First-principles data

- B4As3N (P-43m): LDA mean coefficient of linear thermal expansion at T = 300 K 4.219 10⁻⁶/K, thermodynamic Grüneisen parameter γ_th at 300 K 0.953, C_p at 300 K 127.92 J/(mol K), standard entropy at 298.15 K 104.80 J/(mol K)
- cubic perovskite RbMgF3 (Pm-3m): PET-OMAD-S (machine-learned potential) mean coefficient of linear thermal expansion at T = 300 K 20.17 10⁻⁶/K, thermodynamic Grüneisen parameter γ_th at 300 K 1.600, C_p at 300 K 112.85 J/(mol K), standard entropy at 298.15 K 128.55 J/(mol K)